| Compound | Symmetry | Theory | Occupation n_5d per La atom | Occupation n_4f per La atom | Barycentre of the filled part of the La 4f band referenced to the Fermi energy [eV] | Occupation n_3p per Si atom | Barycentre of the filled part of the Si 3p band referenced to the Fermi energy [eV] | Occupation n_4s per As atom |
|---|---|---|---|---|---|---|---|---|
| La4SiAsS2 | P2/m | r²SCAN+rVV10 | 2.0 | 0.2 | -2.10 | 3.0 | -1.21 | 1.5 |